We ran r2SCAN+rVV10 on a (0001) slab of trigonal HgAs2 (mercury arsenide) in P-3m1, #164 (outermost layer a half-occupied layer of Hg, subsurface As, from the bulk band edges) and found that its surface electron affinity is 4.5 eV. When orthorhombic Ba4Mn2PtO10 (barium manganese platinum oxide) in Cmce, #64 is calculated with r2SCAN+U, the Vzz(Mn) is -1.15 ×10²¹ V/m², the manganese electric field gradient (EFG) asymmetry parameter is 0.81, the absolute value of the nuclear quadrupole coupling constant of manganese is 9.18 MHz and the highest Mn NQR frequency is 2.51 MHz. We ran LDA+SOC on tetragonal La2CrCu3P4 (lanthanum chromium copper phosphide) in P-4m2, #115 (remark: doubtful) and found that its DOS within ~0.2 eV of EF is 0.513 states/eV per atom. We ran r2SCAN meta-GGA on CaPd9In2 in P4/mmm and found that its bulk elastic modulus is 138 GPa. When a neutral Si vacancy in InSiS3 in P-31m (Si-rich) is calculated with r2SCAN+rVV10, the ΔM_net is 0.0 Bohr magnetons. We ran HSE06 hybrid DFT on Li incorporated on the Cd sublattice (LiCd) in tetragonal ordered CdGe0.5Si0.5As2 in I-4, #82 (Wyckoff position 2c at (0, 0.5, 0.25)) and found that its acceptor level (0/-1) above Ev is 0.02 eV and its acceptor level (0/-1) below Ec is 0.99 eV. When monoclinic HgBrF5 in C2/c, #15 is calculated with r2SCAN+rVV10, the volume is 14 A^3/atom. We ran r2SCAN meta-GGA on tetragonal V-Mo-Rh compound V2MoRh3 in P4/mmm, #123 and found that its free-carrier plasma frequency is 6.59 eV, its root mean square (RMS) electron velocity on the Fermi surface is 5.02 ×10⁵ m/s, its figure of merit ρ0λ is 6.21 ×10⁻¹⁶ Ω m², its min. plasma freq. is 5.53 eV, its maximum plasma frequency is 7.06 eV and its ρ × λ (best axis) is 5.23 ×10⁻¹⁶ Ω m². We ran SCAN+rVV10 on AgBO2 in I-42d (remark: doubtful) and found that its hole conductivity effective mass (directional harmonic mean) is 2.300 m_0. When rhombohedral K4Y3UTe8 (potassium yttrium uranium telluride) in R-3m, #166 is calculated with r2SCAN+rVV10 shifted to the HSE06 gap, the long-wavelength refractive index is 2.44, the ε_inf is 5.96, the n(589 nm) is 2.41, the birefringence in the long-wavelength limit is 0.205, the optical birefringence at 589 nm is 0.065 and the direct-transition absorption onset at α = 1 × 10⁴ cm⁻¹ is 1.34 eV. We ran r2SCAN meta-GGA on AsPO5 in P212121 and found that its root-mean-square displacement of oxygen atoms along a at 298 K is 0.079 Å, its rms displacement u_rms of O along [010] at T = 298 K is 0.073 Å and its r.m.s. amplitude of thermal vibration of O along the c-axis at T = 298 K is 0.079 Å. When rhombohedral CsSmTe2 (cesium samarium telluride) in R-3m, #166 is calculated with r2SCAN+rVV10, the volume is 40 A^3/atom. We ran optB88-vdW on trigonal ordered InP0.5As0.25Sb0.25 in P3m1, #156 and found that its ΔEf is -0.1 eV per atom. When hexagonal Y-Pt-Au-In compound Y3Pt2AuIn3 in P-62m, #189 is calculated with r2SCAN meta-GGA, the interband imaginary permittivity ε″ at 0.5 eV is 18, the interband imaginary permittivity ε″ at 0.75 eV is 14, the interband imaginary permittivity ε″ at 1 eV is 17, the interband imaginary permittivity ε″ at 1.25 eV is 22, the interband imaginary permittivity ε″ at 1.5 eV is 33 and the interband imaginary permittivity ε″ at 2 eV is 25. When a random alloy of LaTi0.625Y0.375O3 in Pnma is calculated with r2SCAN+U, the average magnitude of the local Ti spin moment (atomic spheres) is 0.66 Bohr magnetons. We ran r2SCAN+rVV10 on BaCO3(101) covered by TaN(10-11) (P-62m) and found that its shortest interatomic distance across the interface is 2.15 Å and its interfacial dipole is 2.37 eV.